Calculated properties

crystal & space group & method & result \\
\hline
Bi$_2$CaHg$_2$Na$_2$ & #166 & HSE06 & unit cell volume (hexagonal axes) 636.6 Å³; number of formula units Z 3; volume per atom 30.31 Å³ \\
CdMg$_2$CaTe$_3$Se & #63 & PBEsol & cell volume 842.7 Å³; number of formula units Z 4; volume per atom 26.33 Å³ \\
SnSi$_2$O$_6$ & #5 & MACE-MPA-0 (machine-learned potential) & volume of the unit cell (Z = 2) 268.1 Å³; volume per atom 14.90 Å³ \\
AlSc$_3$N$_4$ & #221 & PET-OMAD-S (machine-learned potential) & unit-cell volume 84.43 Å³; number of formula units Z 1 \\
ZrF$_4$ & #14 & PBEsol & cell volume V 239.0 Å³; number of atoms in the cell 20 \\
ε-Mn$_4$N & - & PBEsol & volume of the conventional unit cell 50.05 Å³; number of formula units Z 1 \\
orthorhombic RuB$_2$ & - & HISS & unit cell volume 52.31 Å³; number of formula units Z 2 \\
PdPtTe$_4$ & #14 & PBEsol & volume of the unit cell (Z = 2) 283.9 Å³ \\
AlCaNaSi$_2$O$_7$ & #35 & r²SCAN & cell volume 586.6 Å³; number of formula units Z 4 \\
CuInS2 & P3m1 & LDA & cell volume V 73.32 Å³; number of atoms in the cell 4 \\
TaZrBa$_2$O$_6$ & #225 & HSEsol+SOC & unit-cell volume 553.8 Å³; number of atoms in the cell 40 \\
PdAg2Cu3Sn6 & P3m1 & PBEsol & conventional cell volume (Z = 1) 237.9 Å³ \\
Al$_5$AgTi & #123 & optB86b-vdW & unit-cell volume (Z = 1) 119.5 Å³ \\
MgZrNi2 & Immm & PET-OMat-S (machine-learned potential) & volume of the conventional unit cell (8 atoms) 121.5 Å³ \\
cubic ZrO$_2$ & - & PBEsol & cell volume V (12 atoms) 130.1 Å³ \\
ZrCuGe2 & P4/nmm & LDA & unit cell volume 126.6 Å³; number of atoms in the cell 8; volume per atom 15.83 Å³ \\
Nb$_3$TaC$_2$N$_2$ & #187 & PET-OMat-S (machine-learned potential) & unit cell volume 88.78 Å³; number of formula units Z 1 \\
MoSeS & #187 & r²SCAN & conventional cell volume 121.7 Å³; number of formula units Z 2; volume per atom 20.29 Å³ \\
ZnP$_2$ & #33 & MACE-MPA-0 (machine-learned potential) & volume of the conventional unit cell (12 atoms) 240.1 Å³; volume per atom 20.00 Å³ \\
CdZrF6 & Fm-3m & HSE06 & unit cell volume 610.0 Å³; number of atoms in the cell 32 \\
AgCoYB$_2$ & #119 & PET-OMat-S (machine-learned potential) & cell volume V (Z = 2) 127.9 Å³ \\
SnZnNbTi & #47 & r²SCAN & conventional cell volume 69.24 Å³; number of formula units Z 1 \\
RbAlS$_2$O$_8$ & #164 & r²SCAN & unit-cell volume (12 atoms) 172.3 Å³; volume per atom 14.36 Å³ \\
Sn$_2$PbGeS$_4$ & #160 & r²SCAN & cell volume V (hexagonal axes, 24 atoms) 589.0 Å³; volume per atom 24.54 Å³ \\
SnHfSe$_4$ & #12 & rVV10 & volume of the conventional unit cell 320.1 Å³; number of atoms in the cell 12; volume per atom 26.68 Å³ \\
RuO$_4$ & #15 & rev-vdW-DF2 & unit cell volume (Z = 4) 306.1 Å³ \\
LiH$_2$OCl & #63 & SevenNet-0 (machine-learned potential) & conventional cell volume (Z = 8) 459.7 Å³; volume per atom 11.49 Å³ \\
Sn$_{16}$In$_{31}$HfS$_{16}$ & #3 & r2SCAN+rVV10 & cell volume V 1946 Å³; number of formula units Z 1 \\
PdNiRh$_4$Ti$_2$ & #65 & PBEsol & cell volume V 215.0 Å³; number of atoms in the cell 16 \\
SnBi$_2$PbO$_6$ & #146 & r2SCAN+rVV10 & volume of the unit cell (hexagonal axes) 459.7 Å³; number of formula units Z 3 \\
MnTa$_2$S$_2$Se$_4$ & #156 & rev-vdW-DF2 & unit cell volume (9 atoms) 188.4 Å³ \\
MgGePAs & #160 & PET-OMat-S (machine-learned potential) & volume of the conventional unit cell (hexagonal axes, 12 atoms) 293.9 Å³; volume per atom 24.49 Å³ \\